DFT results

With PBEsol+DMFT, we obtain for VTaGe [I4/mmm] an electronic heat capacity coefficient γ of 11.031 mJ/(mol K²).